r²SCAN predicts that Cd4B6O13 [I-43m] has a splitting of the top two valence bands of 0.00 eV.
r²SCAN+rVV10 gives CH3NH3C4H5O6 [P1] a splitting of the top two valence bands of 0.49 eV.
r²SCAN+rVV10 gives Cs5H3Br2 [C2/m] a splitting of the top two valence bands of 0.19 eV.
r²SCAN predicts that Cs2Mg(H2P2O7)2·2H2O [P-1] has a splitting of the top two valence bands of 0.01 eV.
r²SCAN gives Tb2Au5F21 [P-1] a splitting of the top two valence bands of 0.00 eV.
r²SCAN predicts that TiAs2O7 [C2/c] has a splitting of the top two valence bands of 0.00 eV.
r²SCAN predicts that La(SeO3)Cl [Pnma] has a splitting of the top two valence bands of 0.00 eV.
r²SCAN+rVV10 predicts that RbKSiSe2S [C2/m] has a splitting of the top two valence bands of 0.01 eV.
r²SCAN+rVV10 predicts that NdH2I [R-3m] has a splitting of the top two valence bands of 0.96 eV.
r²SCAN gives SrScF5 [Immm] a splitting of the top two valence bands of 0.00 eV.
r²SCAN gives AcOF [R-3m] a splitting of the top two valence bands of 0.59 eV.
r²SCAN gives Na3Lu(CO3)3 [Ama2] a splitting of the top two valence bands of 0.16 eV.
r²SCAN+rVV10 predicts that KTlAg2Cl6 [R3] has a splitting of the top two valence bands of 0.00 eV.
r²SCAN predicts that Ca2(O2)F2 [C2/m] has a splitting of the top two valence bands of 0.07 eV.
r²SCAN+rVV10 gives C12H13NO3 [P21] a splitting of the top two valence bands of 0.00 eV.
r²SCAN+rVV10 predicts that Ag3IBr2 [Imm2] has a splitting of the top two valence bands of 0.00 eV.
r²SCAN+rVV10 gives Cs3SbS3 [P213] a splitting of the top two valence bands of 0.00 eV.
r²SCAN predicts that Sr3Ac2UN6 [C2/m] has a splitting of the top two valence bands of 0.14 eV.
r²SCAN predicts that RbMoO3(IO3) [Pna21] has a splitting of the top two valence bands of 0.00 eV.
r²SCAN+rVV10 predicts that C18H30O2 [P-1] has a splitting of the top two valence bands of 1.33 eV.
r²SCAN+rVV10 gives C14H18Cl2N2S2 [P21/c] a splitting of the top two valence bands of 0.00 eV.
r²SCAN+rVV10 gives NaCa2YBr8 [P2/m] a splitting of the top two valence bands of 0.03 eV.
r²SCAN predicts that NaAlH4 [I41/a] has a splitting of the top two valence bands of 0.00 eV.
r²SCAN gives Rb2Sn2Ge2O7 [P-3m1] a splitting of the top two valence bands of 1.11 eV.